DFT results

crystal & space group & theory & bulk resistivity times mean free path along the axis where the product is largest [×10⁻¹⁶ Ω m²] \\
\hline
Ba₃Au₄Zn₇ & No. 12 & r2SCAN & 38.4 \\
Ta₂Zn₃Al & No. 194 & r2SCAN & 23.8 \\